First-principles data

* tetragonal K-Ag-Zn compound KAg₉Zn₂ (I4₁/amd), (101) facet: r²SCAN surface energy per unit area 0.77 J/m^2
* trigonal scandium hafnium nitride ScHf₃N₂ (P3̄m1), (0001) facet: r²SCAN surface energy per unit area 2.05 J/m^2
* orthorhombic Ni-Cu compound Ni₃Cu₅ (Cmmm), (221) facet: r²SCAN surface energy per unit area 1.79 J/m^2
* orthorhombic lanthanum thorium nitride LaTh₃N₄ (Cmmm), (010) facet: r2SCAN+rVV10 surface energy per unit area 1.33 J/m^2
* hexagonal ordered Hf₀.₇₅Zr₀.₂₅ (P6₃/mmc), (112̄1) facet: r²SCAN surface energy per unit area 2.10 J/m^2
* CrB-type NbB, (001) facet, terminated by NbB over NbB: r²SCAN surface energy per unit area 3.32 J/m^2
* rhombohedral titanium iron cobalt antimonide Ti₂FeCoSb₂ (R3m), (112̄0) facet, 4.1 Å film: PET-OMat-S (machine-learned potential) surface energy per unit area 1.49 J/m^2
* orthorhombic barium magnesium sulfide BaMgS₂ (Pnma), (001) facet, 13.8 Å film: r²SCAN (remark: doubtful: the cell's symmetry or starting geometry may have kept it from a lower structure) surface energy per unit area 0.66 J/m^2
* InGeSe (R-3m), (0001) surface, ending in Se over In: r2SCAN+rVV10 surface energy per unit area 0.13 J/m^2
* tetragonal ordered Mg₀.₅Zn₀.₅Ga (P4/mmm), (221) facet: r²SCAN surface energy per unit area 0.65 J/m^2
* rhombohedral nickel germanide Ni₃Ge₂ (R3̄m), (101̄1) facet, 8.3 Å film: LDA (remark: doubtful: it includes the strain energy of another functional's geometry) surface energy per unit area 1.77 J/m^2
* orthorhombic PbGaO(BO₃) (Pnma), (101) facet, terminated by O over B, Pb, 2 O, Pb and O: r²SCAN surface energy per unit area 0.73 J/m^2